{"compound": "NaPt₃Al", "space_group": "P6/mmm, no. 191", "method": "LAK", "conventional cell volume [Å³]": 178.8, "number of formula units Z": 2}